Calculations on GdPtSb (P6₃mc, #186) with r2SCAN yield a volume of the conventional unit cell of 137.5 Å³, a number of formula units Z of 2 and a volume per atom of 22.91 Å³.

Calculations on Ca2RhAl3 (R-3m) with rev-vdW-DF2 yield a volume of the conventional unit cell (hexagonal axes, Z = 3) of 354.1 Å³ and a volume per atom of 19.67 Å³.

Calculations on K₃O₄V (P1̄, #2) with r2SCAN yield a volume of the conventional unit cell (16 atoms) of 284.6 Å³.

Calculations on As₅Re₃SbSn (Fmm2, #42) with r2SCAN+rVV10 yield a volume of the conventional unit cell of 1428 Å³, a number of atoms in the cell of 80 and a volume per atom of 17.85 Å³.

Calculations on MgSnO2 (P4mm) with PBE+D3(BJ) yield a volume of the conventional unit cell (Z = 1) of 68.76 Å³.

Calculations on AsGaIn₄N₄ (Cm, #8) with PBEsol yield a volume of the conventional unit cell of 330.2 Å³ and a number of atoms in the cell of 20.

With r2SCAN+rVV10, we obtain for MnNi₂Te₆ (P3̄1m, #162) a volume of the conventional unit cell of 215.0 Å³ and a number of formula units Z of 1.

With r2SCAN, we obtain for ordered Zn₀.₄Cd₀.₆S₀.₄Te₀.₆ (Imm2, #44) a volume of the conventional unit cell (20 atoms) of 566.5 Å³.